rhombohedral FrGeAt$_3$ (#160)
functional: HSE06
computed E$_g$^dir: 0.89 eV
computed SOC-corrected band gap: 0.36 eV
computed smallest same-k valence-to-conduction gap with SOC: 0.37 eV

tetragonal NaAlSiO$_4$ (#82), I-4 configuration, 33% heteroatomic pairs
functional: HSE06
density ρ: 2.461 g/cm3
average distance from each atom to its closest neighbor: 1.749 Å
a-axis length: 5.060 Å
lattice parameter c: 22.46 Å
experiment: NaAlSiO4 (nepheline, P63): density 2.623 g/cm³ (293 K)